Simulation summary

crystal & symmetry & method & result & expt. \\
\hline
LaMgAu2Zn2 & P-3m1 & r²SCAN & energy above hull 0.0 meV/atom; cohesive energy 3.18 eV/atom; states at Fermi level 0.58 per eV per atom; unenhanced Sommerfeld coefficient 8.28 mJ/(mol K²); density 9.30 g/cm³; formation energy with spin-orbit coupling -0.628 eV/atom & - \\
gamma-CuBr & - & GGA-PBEsol & mean linear thermal expansion coefficient at 300 K 10.19 10⁻⁶/K; mean Grüneisen parameter at 300 K 0.918; heat capacity at constant pressure at 300 K 48.74 J/(mol K); entropy at 298.15 K 88.28 J/(mol K) & linear thermal expansion coefficient = 15.4 10⁻⁶/K (300 K), heat capacity = 54.7 J/(mol K) (298 K), standard entropy = 96.1 J/(mol K) (cubic, 298 K) \\
CdAlAsSe & R3m & r2SCAN+rVV10 & isochoric heat capacity (50 K) 31.6 J/(mol K); isochoric heat capacity (100 K) 60.0 J/(mol K); isochoric heat capacity (200 K) 84.4 J/(mol K); isochoric heat capacity (298 K) 92.0 J/(mol K); isochoric heat capacity (600 K) 97.6 J/(mol K); isochoric heat capacity (1000 K) 99.2 J/(mol K) & - \\
PdGaAl2 & P2_1/m & r²SCAN & energy above hull 123 meV/atom; cohesive energy 3.92 eV/atom; states at Fermi level 0.27 per eV per atom; unenhanced Sommerfeld coefficient 2.56 mJ/(mol K²); density 5.99 g/cm³ & - \\
Ni2AuTe6 & P-31m & PBEsol+DMFT & electronic heat capacity coefficient γ 12.798 mJ/(mol K²) & - \\
Ta3VC2As2 & P3m1 & r²SCAN & energy above hull 25 meV/atom; cohesive energy 6.84 eV/atom; states at Fermi level 0.37 per eV per atom; unenhanced Sommerfeld coefficient 6.88 mJ/(mol K²); density 11.7 g/cm³; formation energy with spin-orbit coupling -0.643 eV/atom & - \\
Y3Rh & Pnma & r²SCAN & energy above hull 0.0 meV/atom; cohesive energy 4.97 eV/atom; states at Fermi level 0.91 per eV per atom; unenhanced Sommerfeld coefficient 8.56 mJ/(mol K²); density 5.63 g/cm³ & - \\
TiAuAl & P-6m2 & PBEsol+DMFT & electronic heat capacity coefficient γ 8.319 mJ/(mol K²) & - \\
Sr4Zr4O11 & Pm & r²SCAN & isochoric heat capacity (50 K) 80 J/(mol K); isochoric heat capacity (100 K) 200 J/(mol K); isochoric heat capacity (200 K) 334 J/(mol K); isochoric heat capacity (298 K) 395 J/(mol K); isochoric heat capacity (600 K) 450 J/(mol K); isochoric heat capacity (1000 K) 466 J/(mol K) & - \\
pure Co2Zn11 & - & r²SCAN & volume change on forming from the elements -4.39 %; heat of formation -87.8 kJ/mol; energy above competing phases -32 kJ/mol; Young's modulus 149 GPa; bulk modulus 115 GPa; shear modulus 58 GPa & - \\
SrCuSF & P4/nmm & r²SCAN & mean linear thermal expansion coefficient at 300 K 21.20 10⁻⁶/K; mean Grüneisen parameter at 300 K 2.072; heat capacity at constant pressure at 300 K 96.24 J/(mol K); entropy at 298.15 K 132.12 J/(mol K) & - \\
HfV4W & F-43m & PBEsol+DMFT & electronic heat capacity coefficient γ 33.150 mJ/(mol K²) & - \\
La3ONS2 & C2/m & r²SCAN & vibrational entropy (50 K) 18.9 J/(mol K); vibrational entropy (100 K) 65.1 J/(mol K); vibrational entropy (200 K) 146.3 J/(mol K); vibrational entropy (298 K) 205.1 J/(mol K); vibrational entropy (600 K) 319.9 J/(mol K); vibrational entropy (1000 K) 407.4 J/(mol K) & - \\
MgSi2 & R-3m & PET-OMAD-S (machine-learned potential) & lowest optical phonon at the zone centre (negative if imaginary) 175.4 cm⁻¹; mean linear thermal expansion coefficient at 300 K 11.87 10⁻⁶/K; thermal expansion coefficient across the c axis at 300 K 11.77 10⁻⁶/K; thermal expansion coefficient along the c axis at 300 K 12.06 10⁻⁶/K; mean Grüneisen parameter at 300 K 1.239; heat capacity at constant pressure at 300 K 66.33 J/(mol K) & - \\
LaSi5 & C2/m & r²SCAN & energy above hull 187 meV/atom; cohesive energy 4.71 eV/atom; states at Fermi level 0.10 per eV per atom; unenhanced Sommerfeld coefficient 1.38 mJ/(mol K²); density 3.69 g/cm³ & - \\
Y4Mg5Ni2 & P2/m & r²SCAN & energy above hull 44 meV/atom; cohesive energy 3.29 eV/atom; states at Fermi level 0.70 per eV per atom; unenhanced Sommerfeld coefficient 18.0 mJ/(mol K²); density 3.67 g/cm³ & - \\